First-principles data

According to r2SCAN, Li2CuF6 in P42/mnm has a bulk modulus of 53 GPa.
At the r2SCAN level, Ti$_2$Ni$_3$Rh$_3$ in No. 47 shows a bulk modulus of 223 GPa.
According to r2SCAN, Ac$_6$AsS$_5$ in No. 123 has a bulk modulus of 75 GPa.
At the r²SCAN+U+rVV10 level, Rb$_4$Mn$_3$Cl$_{10}$ in No. 139 shows a bulk modulus of 31 GPa.
According to r2SCAN, Zr$_3$TaRu$_4$ in No. 166 has a bulk modulus of 209 GPa.
According to PET-MAD-S 1.6+D3(BJ) (machine-learned potential), LiTaN$_2$ in No. 122 has a bulk modulus of 86 GPa.
At the r²SCAN+U level, ZrVO4 in P2/c shows a bulk modulus of 235 GPa.
At the r2SCAN level, CsAg$_2$F$_6$ in No. 83 shows a bulk modulus of 41 GPa.
At the r2SCAN level, Ta2WRu in Fm-3m shows a bulk modulus of 268 GPa.
According to r2SCAN, La$_4$CS$_3$ in No. 13 has a bulk modulus of 84 GPa.
According to r2SCAN, Sc$_2$TeSe in No. 160 has a bulk modulus of 78 GPa.
At the SevenNet-l3i5 (machine-learned potential) level, BaReN3 in Cmcm shows a bulk modulus of 73 GPa.
At the PBEsol level, MnAlSn in No. 129 shows a bulk modulus of 93 GPa.
According to r2SCAN, Y$_7$ScO$_{12}$ in No. 15 has a bulk modulus of 151 GPa.
At the PBEsol level, scandium(III) bromide in No. 176 shows a bulk modulus of 9 GPa.
According to r²SCAN+rVV10, C$_4$H$_{18}$B$_{10}$N$_2$ in No. 15 has a bulk modulus of 14 GPa.